Simulation summary

trigonal Ta2TiSiC4 (11-20) in P3m1, no. 156, 8.2 Å thick film by LDA => average DOS within approximately ±0.2 eV of the Fermi level 0.473 states/eV per atom
orthorhombic CoGaAl2 in Cmcm, no. 63 by r²SCAN+rVV10 => average DOS within approximately ±0.2 eV of the Fermi level 0.363 states/eV per atom